{"compound": "CsY2TlTe4", "space_group": "P-6m2", "method": "DFT-HSE06", "effective mass of electrons [m₀]": 0.52}
{"compound": "AmMoO4", "space_group": "C2/c", "method": "r²SCAN+U", "saturation magnetic polarisation J_s [T]": 1.05, "spin polarisation P(E_F) [%]": 100}
{"compound": "Cs2O8W", "space_group": "P21/c", "method": "DFT-r2SCAN", "hole eff. mass (b direction) [m₀]": 36}
{"compound": "P63/mmc Ti(0001) on Cmce P(010)", "method": "r²SCAN+rVV10 with HSE06 band edges", "remark": "this method failed a lab check: a barrier's change between two metals on one substrate", "n-type Schottky barrier [eV]": 0.23, "p-type Schottky barrier [eV]": 0.16}
{"compound": "InAl4Sb5", "space_group": "I-4", "system": "(130) surface", "method": "DFT-r2SCAN", "specific surface energy [J m⁻²]": 0.69}
{"compound": "theta-MnN", "method": "WC", "N(E) within ~0.4 eV of E_F [states/eV per atom]": 0.451, "largest local magnetic moment (spin contribution) [Bohr magnetons]": 3.063, "measured": "MnN (θ, tetragonally distorted rocksalt, I4/mmm): ordered moment 3.3 μB (for Mn, 298 K, neutron powder diffraction)"}
{"compound": "Fe(BF4)2", "space_group": "C2/m", "method": "r²SCAN+U+rVV10", "nearest-neighbour B–F distance [Å]": 1.35, "nearest-neighbour Fe–F distance [Å]": 2.02}
{"compound": "InGa6As7", "space_group": "R3m", "system": "neutral Ga vacancy (site 4 of 6), 42-atom cell, from the pure elements", "method": "DFT-PBEsol", "remark": "doubtful: it relaxed to a cell whose proportions differ from the given one's by over 8%", "E_f [eV]": 3.18}
{"compound": "P42/mnm MgF2(100) on Pnma BaSi2O5(100)", "method": "r²SCAN+rVV10", "ideal work of separation [J m⁻²]": 0.32, "minimum interfacial distance [Å]": 2.56, "interface dipole Δ [eV]": 1.04}
{"compound": "Ba2SSe3", "space_group": "P1", "method": "DFT-PBEsol", "remark": "doubtful", "effective mass of electrons [m₀]": 0.08}
{"compound": "AuTa4", "space_group": "I4/m", "system": "+2% biaxial strain in (110), no Poisson relaxation", "method": "DFT-PBEsol", "lowest zone-centre optic mode frequency (negative when imaginary) [cm^-1]": 90.86}
{"compound": "Cl8Mn3Na2", "space_group": "R-3m", "method": "r²SCAN+U", "magnetic moment per atom [μB/atom]": 0.00}
{"compound": "Ni3Si on Si(111), with segregated P", "method": "r²SCAN with HSE06 band edges", "remark": "this method failed its lab check", "n-type Schottky barrier [eV]": 0.46, "p-type Schottky barrier [eV]": 0.66}
{"compound": "IrLuO6Ra2", "space_group": "Fm-3m", "system": "193Ir Mössbauer spectroscopy", "method": "DFT-r2SCAN", "Ir isomer shift relative to Ir metal [mm/s]": -0.28, "quadrupole splitting ΔE_Q of Ir [mm/s]": 0.00}
{"compound": "B19 PdTi", "space_group": "Pmma", "system": "biaxially strained by -1.2% in the (100) plane", "method": "HSE12", "lowest zone-centre optic mode frequency (negative when imaginary) [cm^-1]": 81.91}
{"compound": "C2/c SrAl4O7(100)/P-31m SrSb2O6(11-20) interface", "method": "r²SCAN+rVV10 with HSE06 band edges", "band offset VBM(film) − VBM(substrate) [eV]": 1.11, "band offset CBM(film) − CBM(substrate) [eV]": 1.84}
{"compound": "Li6O6RbSb", "space_group": "R-3m", "method": "DFT-r2SCAN", "V/N [Å³/atom]": 10.2}
{"compound": "PrRhSn", "space_group": "P-62m", "method": "DFT-r2SCAN", "number of electrons in occupied 5d states per Pr atom": 2.2, "normalized first moment of the occupied Pr 5d projected density of states about E_F [eV]": -2.24, "number of electrons in occupied 4d states per Rh atom": 8.4, "normalized first moment of the occupied Rh 4d projected density of states about E_F [eV]": -2.20, "number of electrons in occupied 5s states per Sn atom": 1.3, "normalized first moment of the occupied Sn 5s projected density of states about E_F [eV]": -7.59}
{"compound": "CaCu2La", "space_group": "Amm2", "method": "DFT-r2SCAN", "ρλ product along the least favorable axis [×10⁻¹⁶ Ω m²]": 30.3}
{"compound": "C3H2N2O3", "space_group": "P21/c", "method": "r²SCAN+rVV10", "C46 [GPa]": 0.2}
{"compound": "Ag2F8PdTl", "space_group": "Cmmm", "method": "r²SCAN shifted to the HSE06 gap", "n(0)": 2.16, "ε_inf": 4.67, "real refractive index (589 nm)": 2.88, "optical anisotropy Δn in the long-wavelength limit": 0.596, "optical birefringence at 589 nm": 1.788, "photon energy hν at the 1 per micron onset of direct absorption [eV]": 1.72}
{"compound": "CsPd2Cl5", "space_group": "Pnma", "method": "r²SCAN+rVV10", "E_hull [meV/atom]": 25, "cohesion energy [eV atom⁻¹]": 3.17, "theoretical density [g cm⁻³]": 4.08}
{"compound": "Ga2TiV2", "space_group": "P4/mbm", "method": "DFT-r2SCAN", "absolute value of eQV_zz/h at the vanadium nucleus [MHz]": 2.29, "highest zero-field quadrupole resonance frequency of the V nuclei [MHz]": 0.486, "principal component of the electric field gradient at the gallium site [×10²¹ V/m²]": 3.85, "asymmetry parameter of the electric field gradient at Ga": 0.87, "absolute value of eQV_zz/h at the gallium nucleus [MHz]": 15.9, "highest zero-field quadrupole resonance frequency of the Ga nuclei [MHz]": 8.91}
{"compound": "I6MgV2", "space_group": "C2/m", "method": "r²SCAN+U+rVV10", "E_hull [meV/atom]": 0.0, "theoretical density [g cm⁻³]": 4.92, "heat of formation with spin-orbit effects included [eV atom⁻¹]": -0.905}
{"compound": "Ag2AsSe3", "space_group": "Imm2", "system": "(100) surface, film thickness 9.1 Å", "method": "r²SCAN+SOC", "E_vac − E_VBM [eV]": 5.51}
{"compound": "La2O6PdRh", "space_group": "C2/m", "method": "DFT-r2SCAN", "density of states effective mass for electrons [m₀]": 6.8, "CB effective density of states at 300 K [cm^-3]": 4.5e+20, "gap to the next-higher conduction band in the same spin channel [eV]": 0.88, "m_h* [m₀]": 3.3, "valence-band density-of-states effective mass [m₀]": 5.9, "effective valence band density of states (300 K) [cm^-3]": 3.6e+20}
{"compound": "NiAl1−xZnx (x = 0.5)", "space_group": "Pm-3m", "system": "configurationally random alloy", "method": "DFT-r2SCAN", "mixing energy per atom (ΔE_mix) [meV/atom]": -0.6, "regular solution parameter Ω [eV per shared site]": -0.005, "net spin magnetic moment per atom [μB/atom]": 0.00, "theoretical density [g cm⁻³]": 7.47, "excess volume relative to Vegard's law [%]": 0.0}
{"compound": "B16Fe65P19 glass", "method": "DFT-r2SCAN", "remark": "a learned potential made the glass", "c_v (harmonic, 100 K) [J g⁻¹ K⁻¹]": 0.244, "c_v (harmonic, 150 K) [J g⁻¹ K⁻¹]": 0.350, "c_v (harmonic, 200 K) [J g⁻¹ K⁻¹]": 0.416, "c_v (harmonic, 250 K) [J g⁻¹ K⁻¹]": 0.458, "c_v (harmonic, 300 K) [J g⁻¹ K⁻¹]": 0.486, "c_v (harmonic, 400 K) [J g⁻¹ K⁻¹]": 0.518}
{"compound": "CoIn6Mn5", "space_group": "Immm", "method": "DFT-PBEsol", "lowest zone-centre optic mode frequency (negative when imaginary) [cm^-1]": 46.81}
{"compound": "Si2CN4", "space_group": "Aea2", "system": "+1% biaxial strain in the (001) plane", "method": "DFT-r2SCAN", "maximum first-shell Si–neighbour separation r_max [Å]": 1.739, "out-of-plane strain ε_⊥ for the (001) orientation [%]": -0.455}
{"compound": "alpha-GeTe", "space_group": "R3m", "system": "-0.5% uniaxial strain along [1-100]", "method": "DFT-HSE06", "lowest zone-centre optic mode frequency (negative when imaginary) [cm^-1]": 106.9}
{"compound": "In0.3125Al0.0625Ga0.625As0.625P0.375/GaAs0.1875P0.625Sb0.1875 heterojunction, coherently strained to (001)-oriented GaAs", "method": "HSE06 with spin–orbit coupling", "band offset CBM(second layer) − CBM(first layer) [eV]": 0.299, "band offset VBM(first layer) − VBM(second layer) [eV]": -0.110, "calculated energy gap of the first layer [eV]": 1.402, "calculated energy gap of the second layer [eV]": 1.591}